First-principles data

TbPdGe2 (#71) by r2SCAN meta-GGA → product of resistivity and electron mean free path along the least favourable axis 39.1 ×10⁻¹⁶ Ω m²
YPd3Cu2 (#191) by r2SCAN meta-GGA → product of resistivity and electron mean free path along the least favourable axis 15.8 ×10⁻¹⁶ Ω m²
Mg4Pd2Ga5 (#10) by r2SCAN meta-GGA → product of resistivity and electron mean free path along the least favourable axis 17.5 ×10⁻¹⁶ Ω m²
Pd7AuTe2 (#139) by r2SCAN meta-GGA → product of resistivity and electron mean free path along the least favourable axis 16.2 ×10⁻¹⁶ Ω m²